- monoclinic tantalum dioxide (P2_1/c): r²SCAN, on the structure from r²SCAN electronic contribution to the dielectric constant (r2SCAN) 10.38
- Hg2Si2O5 (C2): r²SCAN, on the structure from HSE06 electronic contribution to the dielectric constant (r2SCAN) 2.96
- monoclinic Be2 F7 Sc1 (C2/m): r²SCAN, on the structure from r²SCAN electronic contribution to the dielectric constant (r2SCAN) 1.69
- orthorhombic Ca2 N2 Pd1 (Cmc2_1): r²SCAN, on the structure from HSEsol electronic contribution to the dielectric constant (r2SCAN) 8.51
- triclinic B23 Bi8 Ga1 S48 (P1): r²SCAN, on the structure from r²SCAN+rVV10 electronic contribution to the dielectric constant (r2SCAN) 5.53
- monoclinic lithium boron nitride (C2/m): r²SCAN, on the structure from r²SCAN electronic contribution to the dielectric constant (r2SCAN) 3.62
- AgPS3 (C2/m): r²SCAN, on the structure from r²SCAN+D4 electronic contribution to the dielectric constant (r2SCAN) 6.19
- cubic I1 Ir1 Se1 (F-43m): r²SCAN, on the structure from r²SCAN+D4 electronic contribution to the dielectric constant (r2SCAN) 8.99